Compound & Symmetry & Method & Mean Bader effective charge Q$_B$ of Na [e] & Mean Bader effective charge Q$_B$ of Sr [e] & Mean Bader effective charge Q$_B$ of Br [e] \\
\hline
Na$_2$SrBr$_4$ & Imma, no. 74 & r²SCAN+rVV10 & 0.88 & 1.59 & -0.83 \\